First-principles data

Y3Ni2Ge3 in Cmcm
functional: r²SCAN
colour CIELAB (L*): 73
colour CIELAB (a*): -1
colour CIELAB (b*): 3
colour CIELAB (C*): 3